[PBEsol+DMFT] TaTi2S2Se4 (No. 8), -1.5% biaxial strain parallel to (001): electronic specific-heat coefficient γ = 10.863 mJ/(mol K²)
[PBEsol+DMFT] Cr2RhN (R3m), (11-20) surface, 4.0 Å film: electronic specific-heat coefficient γ = 25.060 mJ/(mol K²)
[r²SCAN] Ta4W3Al (No. 47): distance to the convex hull = 44 meV/atom, E_coh per atom = 7.56 eV/atom, total DOS at the Fermi energy = 0.49 per eV per atom, γ_bare = 9.36 mJ/(mol K²), calculated density = 16.09 g/cm^3, formation energy with SOC = -0.145 eV/atom
[r²SCAN] MnRuIr2 (No. 139): distance to the convex hull = 58 meV/atom, E_coh per atom = 6.15 eV/atom, total DOS at the Fermi energy = 0.76 per eV per atom, γ_bare = 7.20 mJ/(mol K²), calculated density = 16.29 g/cm^3, formation energy with SOC = -0.208 eV/atom
[r²SCAN] La2Mo3O12 (C2/c): isochoric heat capacity CV at T = 50 K = 73 J/(mol K), isochoric heat capacity CV at T = 100 K = 163 J/(mol K), isochoric heat capacity CV at T = 200 K = 265 J/(mol K), isochoric heat capacity CV at T = 298 K = 320 J/(mol K), isochoric heat capacity CV at T = 600 K = 388 J/(mol K), isochoric heat capacity CV at T = 1000 K = 410 J/(mol K); vs experiment: heat capacity = 364 J/(mol K) (288 K)
[r²SCAN] MnAlCr4S8 (No. 216): distance to the convex hull = 18 meV/atom, E_coh per atom = 4.26 eV/atom, total DOS at the Fermi energy = 0.35 per eV per atom, γ_bare = 11.5 mJ/(mol K²), calculated density = 3.58 g/cm^3
[a learned potential, quasi-harmonic to first order, at constant pressure, without any electrons' part, on a structure that the potential relaxed and DFT didn't] Be2TeSe (No. 122): heat capacity at constant pressure at 300 K by a learned potential = 80.8 J/(mol K)
[r²SCAN] Sc3AgO (Cmcm): distance to the convex hull = 72 meV/atom, E_coh per atom = 4.96 eV/atom, total DOS at the Fermi energy = 0.82 per eV per atom, γ_bare = 9.70 mJ/(mol K²), calculated density = 4.99 g/cm^3
[r²SCAN] Ti5VGa2 (No. 115): distance to the convex hull = 33 meV/atom, E_coh per atom = 4.54 eV/atom, total DOS at the Fermi energy = 1.00 per eV per atom, γ_bare = 18.88 mJ/(mol K²), calculated density = 5.61 g/cm^3
[r²SCAN] Sr3RhTiO7 (No. 107): distance to the convex hull = 13 meV/atom, E_coh per atom = 5.67 eV/atom, total DOS at the Fermi energy = 0.18 per eV per atom, γ_bare = 5.0 mJ/(mol K²), calculated density = 5.61 g/cm^3
[PET-MAD, harmonic, at constant volume, on a structure that the potential relaxed and DFT didn't] Sr2VO4F (No. 14): constant-volume heat capacity CV at 298 K (MLIP, harmonic approximation) = 159.2 J/(mol K)
[r²SCAN] CaScPd2Al4 (No. 38): distance to the convex hull = 31 meV/atom, E_coh per atom = 4.31 eV/atom, total DOS at the Fermi energy = 0.50 per eV per atom, γ_bare = 9.44 mJ/(mol K²), calculated density = 4.60 g/cm^3
[r2SCAN+rVV10] Ag5Te2Se (No. 15): distance to the convex hull = 97 meV/atom, E_coh per atom = 2.94 eV/atom, total DOS at the Fermi energy = 0.51 per eV per atom, γ_bare = 9.68 mJ/(mol K²), calculated density = 7.20 g/cm^3, formation energy with SOC = 0.007 eV/atom
[r²SCAN] Y2AuC (No. 194): distance to the convex hull = 82 meV/atom, E_coh per atom = 5.45 eV/atom, total DOS at the Fermi energy = 0.64 per eV per atom, γ_bare = 6.04 mJ/(mol K²), calculated density = 7.81 g/cm^3, formation energy with SOC = -0.628 eV/atom
[r²SCAN] MgPt2Si (Cmcm): distance to the convex hull = 13 meV/atom, E_coh per atom = 5.26 eV/atom, total DOS at the Fermi energy = 0.22 per eV per atom, γ_bare = 2.08 mJ/(mol K²), calculated density = 11.93 g/cm^3, formation energy with SOC = -0.796 eV/atom
[r2SCAN+rVV10] NiMnTe2 (No. 14): distance to the convex hull = 58 meV/atom, E_coh per atom = 3.68 eV/atom, total DOS at the Fermi energy = 0.41 per eV per atom, γ_bare = 3.88 mJ/(mol K²), calculated density = 6.79 g/cm^3, formation energy with SOC = -0.325 eV/atom
[PBEsol+DMFT] Ru3Al4 (No. 166): electronic specific-heat coefficient γ = 7.791 mJ/(mol K²)
[r2SCAN+U] MnAsO4·H2O (No. 15): vibrational entropy at 100 K = 31.5 J/(mol K), vibrational entropy at 200 K = 86.4 J/(mol K), vibrational entropy at 298 K = 135.0 J/(mol K), vibrational entropy at 600 K = 246.6 J/(mol K), vibrational entropy at 1000 K = 343.8 J/(mol K)
[r²SCAN] TlCrIrO6 (P312): distance to the convex hull = 104 meV/atom, E_coh per atom = 4.53 eV/atom, total DOS at the Fermi energy = 0.26 per eV per atom, γ_bare = 5.58 mJ/(mol K²), calculated density = 8.50 g/cm^3, formation energy with SOC = -1.219 eV/atom
[r2SCAN+rVV10] Ca6Au2NS (No. 14): distance to the convex hull = 100 meV/atom, E_coh per atom = 3.91 eV/atom, total DOS at the Fermi energy = 0.63 per eV per atom, γ_bare = 14.8 mJ/(mol K²), calculated density = 4.56 g/cm^3, formation energy with SOC = -1.041 eV/atom
[PBEsol+DMFT] Al3NbMo4 (No. 123): electronic specific-heat coefficient γ = 12.016 mJ/(mol K²)
[r²SCAN] Ti2Pd9Sn (No. 123): distance to the convex hull = 0.0 meV/atom, E_coh per atom = 4.74 eV/atom, total DOS at the Fermi energy = 0.14 per eV per atom, γ_bare = 3.8 mJ/(mol K²), calculated density = 10.69 g/cm^3, formation energy with SOC = -0.605 eV/atom
[r²SCAN] MgCrSe2 (No. 123): isochoric heat capacity CV at T = 50 K = 29.6 J/(mol K), isochoric heat capacity CV at T = 100 K = 66.0 J/(mol K), isochoric heat capacity CV at T = 200 K = 88.8 J/(mol K), isochoric heat capacity CV at T = 298 K = 94.8 J/(mol K), isochoric heat capacity CV at T = 600 K = 98.4 J/(mol K), isochoric heat capacity CV at T = 1000 K = 99.2 J/(mol K)
[PBEsol+DMFT] Ti3Ru (No. 225), under an applied pressure of 7.5 GPa: electronic specific-heat coefficient γ = 22.224 mJ/(mol K²)
[r²SCAN] ZrGeO4 (No. 141): isochoric heat capacity CV at T = 50 K = 10.8 J/(mol K), isochoric heat capacity CV at T = 100 K = 42.6 J/(mol K), isochoric heat capacity CV at T = 200 K = 85.8 J/(mol K), isochoric heat capacity CV at T = 298 K = 108.6 J/(mol K), isochoric heat capacity CV at T = 600 K = 135.6 J/(mol K), isochoric heat capacity CV at T = 1000 K = 144.0 J/(mol K)
[r²SCAN] K3Ag (Fm-3m): distance to the convex hull = 165 meV/atom, E_coh per atom = 1.19 eV/atom, total DOS at the Fermi energy = 0.41 per eV per atom, γ_bare = 3.88 mJ/(mol K²), calculated density = 2.10 g/cm^3
[r²SCAN] NaCdIn2 (No. 63): distance to the convex hull = 0.0 meV/atom, E_coh per atom = 1.92 eV/atom, total DOS at the Fermi energy = 0.23 per eV per atom, γ_bare = 2.16 mJ/(mol K²), calculated density = 5.91 g/cm^3
[r2SCAN+rVV10] Tl2Hg2PdCl8 (No. 12): isochoric heat capacity CV at T = 50 K = 166 J/(mol K), isochoric heat capacity CV at T = 100 K = 239 J/(mol K), isochoric heat capacity CV at T = 200 K = 292 J/(mol K), isochoric heat capacity CV at T = 298 K = 308 J/(mol K), isochoric heat capacity CV at T = 600 K = 320 J/(mol K), isochoric heat capacity CV at T = 1000 K = 322 J/(mol K)
[r2SCAN+rVV10] SrTeSe2 (No. 6): distance to the convex hull = 94 meV/atom, E_coh per atom = 3.59 eV/atom, total DOS at the Fermi energy = 0.19 per eV per atom, γ_bare = 1.84 mJ/(mol K²), calculated density = 5.29 g/cm^3, formation energy with SOC = -1.123 eV/atom
[r²SCAN] Mn5Co6Ge (No. 71): distance to the convex hull = 46 meV/atom, E_coh per atom = 4.20 eV/atom, total DOS at the Fermi energy = 0.53 per eV per atom, γ_bare = 14.9 mJ/(mol K²), calculated density = 8.45 g/cm^3
[r²SCAN] Ag3O (P-31m): isochoric heat capacity CV at T = 50 K = 39.2 J/(mol K), isochoric heat capacity CV at T = 100 K = 67.2 J/(mol K), isochoric heat capacity CV at T = 200 K = 87.2 J/(mol K), isochoric heat capacity CV at T = 298 K = 93.6 J/(mol K), isochoric heat capacity CV at T = 600 K = 98.0 J/(mol K), isochoric heat capacity CV at T = 1000 K = 99.2 J/(mol K)
[r2SCAN+rVV10] La4CoSb2 (No. 139): distance to the convex hull = 47 meV/atom, E_coh per atom = 4.82 eV/atom, total DOS at the Fermi energy = 0.75 per eV per atom, γ_bare = 12.39 mJ/(mol K²), calculated density = 6.63 g/cm^3, formation energy with SOC = -0.889 eV/atom